First-principles data

TiCuAl (space group I4mm) / GGA-PBEsol / S_298.15 83.76 J/(mol K)
Cu1 Ge1 Mg1 (space group P4/nmm) / PET-MAD, by thermodynamic integration / m.p. (universal ML force field) 934 K / ΔH_fus (uMLIP) 49.2 kJ/mol / ΔV/V on melting (uMLIP) 4.9 %
C4 Ta3 Ti1 (space group P4/mmm) / PET-OMAD-S (machine-learned potential) / S_298.15 156.24 J/(mol K)
LiVF3 (space group R32) / r²SCAN+rVV10, quasi-harmonic to first order, at constant pressure / constant-pressure heat capacity Cp at 300 K computed with the r2SCAN functional 106.5 J/(mol K)
Be1 S4 Zn3 (space group P-43m) / GGA-PBEsol / average high-frequency dielectric constant 5.888 / isotropically averaged linear thermal expansion coefficient (TEC) at 300 K 6.567 10⁻⁶/K / heat-capacity-weighted average of the mode Grüneisen parameters at 300 K 0.819 / Cp at 300 K 173.04 J/(mol K) / S_298.15 205.76 J/(mol K) / long-wavelength refractive index n∞ averaged over polarisation directions 2.426
CuAu-ordered Ga₂AsP (space group P-4m2) / PET-OMAD-S (machine-learned potential) / S_298.15 121.96 J/(mol K)
C2 Pd1 Rb2 (space group P-3m1) / PET-OMAD-S (machine-learned potential) / isotropically averaged linear thermal expansion coefficient (TEC) at 300 K 21.19 10⁻⁶/K / heat-capacity-weighted average of the mode Grüneisen parameters at 300 K 1.180 / Cp at 300 K 108.30 J/(mol K) / S_298.15 182.95 J/(mol K)
AlB2-type VB₂ / PET-OMAD-S (machine-learned potential) / isotropically averaged linear thermal expansion coefficient (TEC) at 300 K 5.205 10⁻⁶/K / heat-capacity-weighted average of the mode Grüneisen parameters at 300 K 1.337 / Cp at 300 K 45.51 J/(mol K) / S_298.15 31.95 J/(mol K); vs lab value: linear thermal expansion coefficient = 7.6 10⁻⁶/K, heat capacity = 46.98 J/(mol K) (298 K), standard entropy = 30.12 J/(mol K) (298.15 K)